formula; symmetry; method; result
SrIr₂SiP; I4mm; PBEsol; "unit cell volume 169.9 Å³; number of atoms in the cell 10"
TlCu2VO4; P42/m; r2SCAN; "unit cell volume (Z = 2) 323.2 Å³; volume per atom 20.20 Å³"
TiS3; P21/m; r2SCAN+rVV10; "unit cell volume 148.5 Å³; number of atoms in the cell 8"
ThCl4; I41/a; r2SCAN+rVV10; "unit cell volume 527.6 Å³; number of formula units Z 4"